Formula & Symmetry & System & Theory & Remark & Specific surface energy [J m⁻²] \\
\hline
Mg2SrO3(010) surface & Immm & slab thickness = 4.1 Å & HISS+SOC & doubtful: it includes the strain energy of another functional's geometry & 1.0 \\
rhombohedral AlBiO3(0001) surface & R3c & - & DFT (r2SCAN) & - & 1.1 \\
AuAsN2(103) surface & I-42d & - & DFT (r2SCAN) & perhaps lowered by a distortion & 0.3 \\
AgY2S(131) surface & Cmcm & - & DFT (r2SCAN) & - & 1.1 \\
Cs2AgNbS4 & Fddd & (011) surface & r2SCAN+rVV10 & - & 0.2 \\
half-Heusler PtLuSb(210) surface & - & - & DFT (r2SCAN) & - & 1.4 \\
RhCo2(20-23) surface & P63/mmc & - & DFT (r2SCAN) & - & 2.5 \\
hP16-tungsten triboride(0001) surface & - & outermost layer a half layer of W, subsurface 3 B & DFT (r2SCAN) & - & 3.9 \\
Ni3Pt4Ta2(001) surface & C2/m & slab thickness = 7.5 Å & EAM (force field) & - & 2.1 \\
Gd2TiO5 & Pnma & (010) surface & DFT (r2SCAN) & - & 1.1 \\
AuSc(111) surface & Pm-3m & - & DFT (r2SCAN) & - & 1.3 \\
Ga2In4Sr3As6(010) surface & P2/m & - & DFT (r2SCAN) & - & 0.7 \\